Computed values

Compound & Symmetry & Theory & Remark & Result \\
\hline
ThSbN & I4/mmm & r²SCAN & - & conventional cell volume (12 atoms) 283.4 Å³ \\
monoclinic LiPb₂NpTe₄ & No. 10 & r²SCAN+rVV10 & - & volume of the unit cell (Z = 1) 258.6 Å³; volume per atom 32.33 Å³ \\
orthorhombic ZrCoH₃ (zirconium cobalt hydride) & No. 63 & r²SCAN & - & cell volume (Z = 4) 159.8 Å³ \\
monoclinic InAl₂N₃ & No. 8 & GGA-PBEsol & - & conventional cell volume (24 atoms) 288.9 Å³; volume per atom 12.04 Å³ \\
trigonal Mg₂Zn₂S₃Se & No. 156 & r²SCAN & - & volume of the conventional unit cell 175.4 Å³; number of formula units Z 1; volume per atom 21.92 Å³ \\
rhombohedral Ru₂RhNi₂Ga₅ & No. 166 & r²SCAN & - & unit cell volume (hexagonal axes, 30 atoms) 388.7 Å³ \\
orthorhombic Cd₃HgSeTe₃ & No. 38 & PET-MAD-S 1.6 (machine-learned potential) & - & unit-cell volume 443.0 Å³; number of atoms in the cell 16 \\
tetragonal CoPtNi₂N & No. 123 & MACE-MPA-0 (machine-learned potential) & not the ground state & unit-cell volume (5 atoms) 54.28 Å³ \\
PbAl2ZrO6 & R32 & SevenNet-l3i5 (machine-learned potential) & - & volume of the unit cell (hexagonal axes, Z = 3) 321.3 Å³ \\
Co6CuAu & P2/m & PET-OMat-S (machine-learned potential) & - & volume of the unit cell (Z = 1) 95.97 Å³ \\
IrPb & P63/mmc & HSE12s & - & unit cell volume 82.09 Å³; number of formula units Z 2 \\
orthorhombic In₅PAs₄ & No. 44 & vdW-DF-cx & - & unit-cell volume 566.8 Å³; number of atoms in the cell 20 \\